{"compound": "La2Rh3IrGa4", "space_group": "P-4m2", "method": "DFT (r2SCAN)", "elastic constant (C11) [GPa]": 184, "elastic constant (C12) [GPa]": 94.6, "elastic constant (C13) [GPa]": 106, "elastic constant (C33) [GPa]": 184, "elastic constant (C44) [GPa]": 32.8, "elastic constant (C66) [GPa]": 34.7}